Calculated properties

compound & symmetry & theory & remark & result \\
\hline
Fe2PtCo & Pmmm, No. 47 & LDA & another spin order may be lower & net moment 5.16 μB/formula unit \\
Li2ZnTiO4 & C2221, No. 20 & r²SCAN & - & magnetic moment 0.00 μB per formula unit \\
Fe3NiB2 & Fmm2, No. 42 & PBEsol & - & total spin moment per formula unit 5.83 μB \\
CsKSe & F-43m, No. 216 & r²SCAN+rVV10 & - & total magnetic moment per formula unit 0.00 μB \\
FePd7 & Fm-3m, No. 225 & r²SCAN & - & magnetic moment 6.01 μB/formula unit \\
Y4As2Se3 & C2/m, No. 12 & r²SCAN+rVV10 & - & total magnetic moment 0.00 μB/formula unit \\
FePt5 & Cmmm, No. 65 & r²SCAN+rVV10 & - & total spin moment 5.15 μB per formula unit \\
TiAlO3 & R-3, No. 148 & PBEsol & other calculations of this phase find no net moment & net magnetic moment per f.u. 1.0 Bohr magnetons \\
Sr4Zn & I4/mmm, No. 139 & r²SCAN & - & magnetic moment 0.00 μB/formula unit \\
Zn2Ni2TiSiO8 & Imm2, No. 44 & r²SCAN+rVV10 & another spin order may be lower & total spin moment 4.00 μB/formula unit \\
Ba3ZnSb2O9 & P-3m1, No. 164 & r²SCAN & - & magnetic moment 0.00 μB per formula unit \\
NiFe2O2F4 & P42/mnm, No. 136 & r²SCAN+U & - & magnetic moment per formula unit 0.00 μB \\
FeCoB & Ima2, No. 46 & PBE & - & total magnetic moment 2.88 μB per formula unit \\
MgCo(CO3)2 & R-3, No. 148 & r²SCAN+U & the magnetic order is undecided & total magnetic moment 3.0 μB per formula unit \\
Y4C2F & Imma, No. 74 & r²SCAN & - & total magnetic moment per formula unit 0.00 μB \\
Fe2MnNi4 & Imm2, No. 44 & PBEsol & doubtful; another spin order may be lower & total spin moment 3.57 μB per formula unit \\
MgVF6 & C2/m & HISS & - & magnetic moment 1.00 μB per formula unit \\
Co3Ge2 & P-6m2, No. 187 & PBEsol & other calculations of this phase find no net moment & magnetic moment per formula unit 1.86 μB \\
PtAsP & P213, No. 198 & r²SCAN+rVV10 & - & magnetic moment per formula unit 0.00 μB \\
Fe4NiIrSi2 & P-4m2 & r²SCAN & - & net moment per formula unit 10.7 μB \\
hexagonal K2CrF6 & - & r²SCAN+rVV10 & the magnetic order is undecided & magnetic moment 2.00 μB/formula unit \\
HgWO4 & I41/a, No. 88 & r²SCANh & - & net magnetic moment 0.00 μB per formula unit \\
MnNi2Zn & Fm-3m & r²SCAN & - & total magnetic moment 4.99 μB per formula unit \\
Zr30In5CBi18 & P-31m, No. 162 & PBEsol & - & magnetic moment 0.00 μB per formula unit \\
SrS2 & C2/c, No. 15 & r²SCAN & - & net magnetic moment 0.00 μB/formula unit \\
SrZr4N6 & Cmcm, No. 63 & r²SCAN & - & net magnetic moment 0.00 μB/formula unit \\
CsTlTe2 & I4/mcm, No. 140 & HSE06 & - & magnetic moment 0.00 μB/formula unit \\
ReFeCoNi & Pmmm, No. 47 & WC & not the ground state & net moment 1.21 μB/formula unit \\
Sc3AlCrN5 & Pm, No. 6 & r²SCAN & - & total spin moment per formula unit 0.00 μB \\
IrCo5Ni4 & P3m1 & r²SCAN-L & another spin order may be lower & total spin moment 11.46 μB per formula unit \\
Ti23MoN25Br12F11 & Pmm2, No. 25 & r²SCAN+rVV10 & - & magnetic moment 0.00 μB per formula unit \\
Sc3GeB & Cmmm, No. 65 & r²SCAN & - & net magnetic moment 0.00 μB per formula unit \\